First-principles data

formula  space group  experiment  theory  remark  result
NaTiVF₆  C2/c  -  HSE06  -  calculated minimum direct energy gap 3.34 eV
Pb(SeH)Br  C2/m  -  r2SCAN+rVV10  -  calculated minimum direct energy gap 2.09 eV; calculated band gap including spin-orbit coupling 1.70 eV
Ba3BiN  Pm-3m  -  HSE06  -  calculated minimum direct energy gap 0.51 eV; calculated band gap including spin-orbit coupling 0.38 eV; calculated E_g^dir (with SOC) 0.38 eV
C₆H₁₆N₂O₆P₂Pb  C2/c  -  HSE06  -  calculated minimum direct energy gap 5.20 eV; calculated band gap including spin-orbit coupling 4.57 eV; calculated E_g^dir (with SOC) 4.61 eV
SrMn₂As₂  Pnma  -  HSE06  -  calculated minimum direct energy gap 1.83 eV
ErTmAg₂Te₄  Cmm2  -  HSE06  4f levels left out  calculated minimum direct energy gap 1.45 eV; calculated band gap including spin-orbit coupling 1.35 eV; calculated E_g^dir (with SOC) 1.39 eV
BaCa₂(AsO₄)₂  R-3  -  r2SCAN  -  calculated minimum direct energy gap 4.97 eV
BaGa2As2  P21/c  BaGa2As2 (phase not stated): density = 5.53 g/cm³ (200 K, calculated from X-ray cell)  HSE06  -  calculated minimum direct energy gap 1.83 eV; volumetric mass density 5.44 g/cm³; formation energy ΔE_cp relative to the most competing phases -24 meV/atom
Cs₅OsO₆  C2/m  -  HSE06  -  calculated minimum direct energy gap 1.29 eV
AgIrO4  P-1  -  HSE06  -  calculated minimum direct energy gap 0.80 eV
Cs2Mg3HfSe6  P21/c  -  HSE06  -  calculated minimum direct energy gap 2.75 eV; calculated band gap including spin-orbit coupling 2.54 eV
NaAuP₂  C2/c  -  HSE06  -  calculated minimum direct energy gap 1.09 eV; calculated band gap including spin-orbit coupling 0.62 eV; calculated E_g^dir (with SOC) 1.14 eV
La₅AgS₈  I-4  -  HSE06  -  calculated minimum direct energy gap 2.78 eV
LaBiO3  R-3  -  HSE06  -  calculated minimum direct energy gap 4.09 eV; calculated band gap including spin-orbit coupling 3.93 eV; calculated E_g^dir (with SOC) 3.93 eV
cupric sulfate (CuSO₄)  P-1  -  HSE06  -  calculated minimum direct energy gap 3.88 eV
mercury(II) metavanadate (HgV₂O₆)  Pbca  -  HSE06  -  calculated minimum direct energy gap 3.42 eV; calculated band gap including spin-orbit coupling 3.37 eV; calculated E_g^dir (with SOC) 3.40 eV